r²SCAN+rVV10 on a learned potential's paths gives vacancy-mediated Al self-diffusion in Al₄Sb₃As (P4̄3m, no. 215) (ion charge: 3, path: the easiest) a migration barrier of 1.74 eV.

r2SCAN gives In migration by the interstitial mechanism in GaN (wurtzite, charge +1) (remark: In r2SCAN a form with the displaced host atom further from the guest, or the host further rearranged, lies up to 0.2 eV below the lowest compact form; this method missed its lab check) a migration barrier (within the (0 0 1) plane) of 1.53 eV.